| crystal | symmetry | theory | remark | bulk over shear modulus | longitudinal sound speed [km/s] | transverse sound speed [km/s] | mean sound speed [km/s] | Debye temperature [K] | minimum lattice thermal conductivity [W/(m K)] |
|---|---|---|---|---|---|---|---|---|---|
| NaBaB₉O₁₅ | R3c | r2SCAN | - | 2.19 | 5.48 | 2.92 | 3.26 | 425 | 1.2 |
| BaIr₄In₆ | I4̄2m | r2SCAN | metallic, and in good metals electrons carry most of the heat | 3.39 | 3.79 | 1.74 | 1.97 | 207 | 0.51 |
| Sr2Pd4GeAs3 | P-4m2 | r2SCAN | metallic, and in good metals electrons carry most of the heat | 3.26 | 4.22 | 1.97 | 2.22 | 244 | 0.62 |
| Sc₅Ru₄Cu | P4/mmm | r2SCAN | metallic, and in good metals electrons carry most of the heat | 2.35 | 5.50 | 2.86 | 3.20 | 375 | 0.97 |
| MnNi₄ | I4/m | r2SCAN | metallic, and in good metals electrons carry most of the heat | 2.08 | 5.97 | 3.23 | 3.60 | 481 | 1.4 |
| Ba₃Sr₂Ca₄ | C2/m | r2SCAN | metallic, and in good metals electrons carry most of the heat | 1.73 | 2.88 | 1.64 | 1.83 | 144 | 0.24 |
| YFeCo₂ | R3̄m | r2SCAN | metallic, and in good metals electrons carry most of the heat | 2.88 | 5.05 | 2.46 | 2.76 | 334 | 0.91 |
| NH₄F·NH₃ | Pca2₁ | r2SCAN+rVV10 | - | 3.48 | 5.46 | 2.49 | 2.81 | 414 | 1.4 |
| orthorhombic beta-sodium vanadyl phosphate | - | r2SCAN+U | - | 1.71 | 7.23 | 4.15 | 4.61 | 610 | 1.7 |
| PrZn₁₁ | I4₁/amd | r2SCAN | metallic, and in good metals electrons carry most of the heat | 1.62 | 4.74 | 2.76 | 3.06 | 365 | 0.92 |
| HfV₂O₆ | Cm | r2SCAN+U | - | 2.17 | 6.68 | 3.57 | 3.99 | 531 | 1.5 |
| Hf₂Mn₃Co | R3̄m | r2SCAN | metallic, and in good metals electrons carry most of the heat | 1.38 | 4.75 | 2.89 | 3.19 | 382 | 0.95 |
| Ta₁₅W | Pm3̄m | r2SCAN | metallic, and in good metals electrons carry most of the heat | 3.06 | 4.21 | 2.01 | 2.26 | 257 | 0.67 |
| Hf₃NiRh₂Ga₃ | P6̄2m | r2SCAN | metallic, and in good metals electrons carry most of the heat | 2.34 | 4.78 | 2.49 | 2.79 | 329 | 0.85 |
| La5Au4In | P4/mmm | r2SCAN | metallic, and in good metals electrons carry most of the heat | 3.25 | 3.13 | 1.46 | 1.65 | 162 | 0.37 |
| KSrScSi₂O₇ | P2₁/c | r2SCAN | - | 1.84 | 6.87 | 3.86 | 4.30 | 542 | 1.5 |
| CuAu₈ | I4/mmm | r2SCAN | metallic, and in good metals electrons carry most of the heat | 7.56 | 3.20 | 1.07 | 1.22 | 141 | 0.45 |
| Hf₂RuGa₃ | P6₃/mmc | r2SCAN | metallic, and in good metals electrons carry most of the heat | 1.77 | 4.99 | 2.83 | 3.15 | 370 | 0.92 |
| RuSeS | P2₁3 | r2SCAN | - | 1.42 | 6.64 | 4.00 | 4.43 | 520 | 1.3 |
| Mg₂GaVN₄ | Pmn2₁ | r2SCAN | - | 2.23 | 7.93 | 4.20 | 4.70 | 614 | 1.8 |
| TiV2Se4 | C2/m | r2SCAN | - | 1.62 | 4.86 | 2.82 | 3.13 | 345 | 0.80 |
| AgIn₈Bi₂ | C2/m | r2SCAN | metallic, and in good metals electrons carry most of the heat | 6.98 | 2.32 | 0.81 | 0.92 | 90 | 0.24 |
| AgCrTiS4 | P2/m | r2SCAN | - | 2.74 | 4.73 | 2.34 | 2.63 | 293 | 0.73 |
| MgAl₃SiO₆(BO₃) | Pnma | r2SCAN | - | 1.75 | 9.63 | 5.48 | 6.09 | 819 | 2.3 |